Computed values

compound & symmetry & system & functional & remark & result \\
\hline
Ba(OH)Br & Pnma & vacant Br site (Va$_{Br}$) & r2SCAN with HSE06 band edges & - & (+/0) donor level above the valence band 4.52 eV; (+/0) donor level below the conduction band 1.23 eV; (0/−) acceptor level above the valence band 5.40 eV; (0/−) acceptor level below the conduction band 0.35 eV \\
Pb2ZrTiO6 & R3m & interstitial H & HSE & - & (+/0) donor level above the valence band 3.25 eV; (+/0) donor level below the conduction band 0.65 eV; (0/−) acceptor level above the valence band 3.29 eV; (0/−) acceptor level below the conduction band 0.61 eV \\
Ba$_5$SrO$_6$ & C2/m & O interstitial (O$_{i}$) & r2SCAN with HSE06 band edges & further charges may be stable & (0/2−) transition level above the valence band 2.21 eV; (0/2−) transition level below the conduction band 1.27 eV \\
ilmenite-type CuVO$_3$ & R$\bar{3}$ & vacant Cu site (Va$_{Cu}$) & r2SCAN with HSE06 band edges & - & (0/−) acceptor level above the valence band 0.04 eV; (0/−) acceptor level below the conduction band 1.41 eV \\
beta-Ga$_2$O$_3$ & C2/m & complex formed by S incorporated on the O sublattice and Si incorporated on the Ga sublattice (S$_{O}$–Si$_{Ga}$) & PBE0 & - & (3+/+) transition level above the valence band 1.57 eV \\
HgCd$_2$S$_3$ & Cc & vacant Hg site (Va$_{Hg}$) & HSE & further charges may be stable & (2+/0) transition level above the valence band 0.69 eV; (2+/0) transition level below the conduction band 0.83 eV; (0/2−) transition level above the valence band 0.83 eV; (0/2−) transition level below the conduction band 0.69 eV \\
Cs$_3$Al$_2$Sb$_3$ & P2$_1$/m & O incorporated on the Sb sublattice (O$_{Sb}$), Wyck. 2e, frac. coords [0.68, 0.25, 0.27] & r2SCAN+rVV10 with HSE06 band edges & - & (+/0) donor level above the valence band 1.21 eV; (+/0) donor level below the conduction band 0.05 eV \\
double perovskite Ba$_2$ZnMoO$_6$ & - & Co incorporated on the Zn sublattice (Co$_{Zn}$) & DD-RSH-CAM & further charges may be stable & (3+/+) transition level above the valence band 1.13 eV; (3+/+) transition level below the conduction band 3.38 eV; (+/0) donor level above the valence band 2.24 eV; (+/0) donor level below the conduction band 2.27 eV; (0/−) acceptor level above the valence band 4.17 eV; (0/−) acceptor level below the conduction band 0.34 eV \\